{"compound": "cubic WF₃", "space_group": "Pm-3m, No. 221", "system": "transition: Néel", "method": "r2SCAN+U fit to orders, Monte Carlo", "Néel temperature from energy mapping [K]": 309}
{"compound": "triclinic CoVO₃", "space_group": "P-1, No. 2", "system": "transition: Néel", "method": "r2SCAN+U fit to orders, Monte Carlo", "Néel temperature from energy mapping [K]": 112, "experimental value": "Néel temperature = 142 K (triclinic distorted ilmenite)"}
{"compound": "monoclinic Rb₂NiFeO₄", "space_group": "C2, No. 5", "system": "transition: Néel", "method": "r2SCAN+U fit to orders, Monte Carlo", "Néel temperature from energy mapping [K]": 744}
{"compound": "tetragonal SrCrSb", "space_group": "P4/nmm, No. 129", "system": "transition: Néel", "method": "r2SCAN fit to orders, Monte Carlo", "Néel temperature from energy mapping [K]": 663}
{"compound": "CsFeO2", "space_group": "Fd-3m", "system": "transition: Néel", "method": "r2SCAN+U fit to orders, Monte Carlo", "Néel temperature from energy mapping [K]": 944}
{"compound": "orthorhombic MgTiMo₂O₆", "space_group": "Imm2, No. 44", "system": "transition: Néel", "method": "r2SCAN+U fit to orders, Monte Carlo", "Néel temperature from energy mapping [K]": 77}
{"compound": "LiFeF4", "space_group": "I41md", "system": "transition: Néel", "method": "r2SCAN+U fit to orders, Monte Carlo", "Néel temperature from energy mapping [K]": 100}
{"compound": "orthorhombic VO", "space_group": "Pmmn, No. 59", "system": "transition: Néel", "method": "r2SCAN+U fit to orders, Monte Carlo", "Néel temperature from energy mapping [K]": 730}
{"compound": "orthorhombic KFeF₄", "space_group": "Cmcm, No. 63", "method": "r2SCAN+U fit to orders, Monte Carlo", "Néel temperature from energy mapping [K]": 153, "experimental value": "Néel temperature = 137 K"}